Sc3NiRh (P21/m, #11); r²SCAN; states at the Fermi level: 0.64 per eV per atom
Pr6Fe13Tl (I4/mcm, #140); r²SCAN; states at the Fermi level: 0.76 per eV per atom
La2RuIn8 (P4/mmm, #123); r²SCAN; states at the Fermi level: 0.38 per eV per atom
Sr4Pd3Au (Pmm2); r²SCAN; states at the Fermi level: 0.36 per eV per atom
NiMnTe4 (P2/m, #10); r2SCAN+rVV10; states at the Fermi level: 0.42 per eV per atom
Sc7Ir2S2 (Imm2, #44); r²SCAN; states at the Fermi level: 0.51 per eV per atom
Sc2Mg3Ag (Pmm2, #25); r²SCAN; states at the Fermi level: 0.83 per eV per atom
Ba4RhO2 (Cmcm, #63); r2SCAN+rVV10; states at the Fermi level: 0.41 per eV per atom
La2NiZn3Ga4 (P-4m2, #115); r²SCAN; states at the Fermi level: 0.43 per eV per atom
YPd2Au4 (I4/mmm); r²SCAN; states at the Fermi level: 0.44 per eV per atom
HfNiRhZn (I-4m2, #119); r²SCAN; states at the Fermi level: 0.31 per eV per atom
ErAg2In (Fm-3m); r²SCAN; states at the Fermi level: 0.33 per eV per atom
CaRuGe2 (P21/m); r²SCAN; states at the Fermi level: 0.41 per eV per atom
Mg2Co3Ge (P63/mmc, #194); r²SCAN; states at the Fermi level: 0.66 per eV per atom
Zr2GaAl5 (Pbam, #55); r²SCAN; states at the Fermi level: 0.44 per eV per atom
Ti2AgZn (P4/mmm, #123); r²SCAN; states at the Fermi level: 0.58 per eV per atom
SrLaNi2P2 (P-3m1, #164); r²SCAN; states at the Fermi level: 0.33 per eV per atom
Nb6CrRh (I4/mmm); r²SCAN; states at the Fermi level: 0.69 per eV per atom
Eu3SiO6 (Cmc21, #36); r²SCAN; states at the Fermi level: 0.99 per eV per atom
Ba2Ca3Pd2 (C2/m, #12); r²SCAN; states at the Fermi level: 0.54 per eV per atom
MgCo3B2 (P6422, #181); r²SCAN; states at the Fermi level: 0.34 per eV per atom
Co3Si (P63/mmc, #194); r²SCAN; states at the Fermi level: 0.57 per eV per atom
YPd4ZnAl2 (R-3m); r²SCAN; states at the Fermi level: 0.41 per eV per atom
Ba2LaS3 (P-3m1, #164); r2SCAN+rVV10; states at the Fermi level: 0.29 per eV per atom